First-principles data

| Formula | Symmetry | Method | Remark | Result |
|---|---|---|---|---|
| GaCu2Mn | F-43m, cubic | WC | another spin order may be lower | magnetic moment per formula unit 3.37 μB |
| PbIrFeMo | R3m, rhombohedral | r2SCAN-L | - | total magnetic moment 0.00 μB/formula unit |
| Cr3Al2CuS8 | R3m, rhombohedral | DFT (r2SCAN) | - | total magnetic moment 0.00 μB per formula unit |
| KSc8Ta4C8Cl8 | R-3m | DFT (r2SCAN) | - | total magnetic moment 0.00 μB/formula unit |
| Li2RbF3 | Cmcm, orthorhombic | DFT (r2SCAN) | - | magnetic moment 0.00 μB per formula unit |
| WMnO4 | Cmcm | DFT (r2SCAN) | not the ground state | total magnetic moment 5.00 μB per formula unit |
| K2Mn7Fe4O20(OH)2 | P-1 | r2SCAN+U | the magnetic order is undecided | magnetic moment per formula unit 1.00 μB |
| KRb2MoSe4 | I-42m | DFT (r2SCAN) | another spin order may be lower | magnetic moment per formula unit 1.00 μB |
| RhSmSi3 | I4mm, tetragonal | DFT (r2SCAN) | 4f moments left out | magnetic moment 0.00 μB/formula unit |
| CuBiBa2O6 | I4/mmm, tetragonal | DFT (r2SCAN) | - | magnetic moment 0.00 μB per formula unit |
| NiAs-type MnSb | P6_3/mmc, hexagonal | DFT (r2SCAN) | - | magnetic moment 3.52 μB per formula unit |
| Sn3GeAs4 | Pm-3m, cubic | DFT (r2SCAN) | - | magnetic moment 0.00 μB/formula unit |
| AgCuNi12Ir2 | Cmmm, orthorhombic | DFT (r2SCAN) | another spin order may be lower | total spin moment 10.25 μB/formula unit |
| AlInLuTl3Cl18 | P2_12_12, orthorhombic | r2SCAN+rVV10 | - | net moment 0.00 μB/formula unit |
| NbTi2Sc | Fm-3m, cubic | DFT (PBE) | - | net magnetic moment 0.00 μB per formula unit |
| B19 AuTi | Pmma, orthorhombic | DFT (PBEsol) | other calculations of this phase find no net moment | total spin moment 0.50 μB/formula unit |
| GdGa2 | P6/mmm | DFT (r2SCAN) | other calculations of this phase find no net moment | total magnetic moment 7.28 μB/formula unit |
| Al3In2Y3O12 | Ia-3d, cubic | DFT (r2SCAN) | - | net magnetic moment 0.00 μB per formula unit |
| MnCdNaCl5 | C2/c, monoclinic | r2SCAN+U+rVV10 | - | magnetic moment 0.00 μB/formula unit |
| Cs2TeOF4 | Cmcm, orthorhombic | DFT (PBE) | - | total magnetic moment 0.00 μB per formula unit |
| Rh2TlSi | Pmmn | DFT (r2SCAN) | - | magnetic moment 0.00 μB per formula unit |
| Ir2OsW | Cmcm, orthorhombic | DFT (r2SCAN) | - | magnetic moment per formula unit 0.00 μB |
| In2ZnIrBa | P4/mmm, tetragonal | DFT (r2SCAN) | - | total spin moment 0.31 μB/formula unit |
| Cu7O3 | Pmmm | DFT (r2SCAN) | the magnetic order is undecided | net magnetic moment 0.12 μB/formula unit |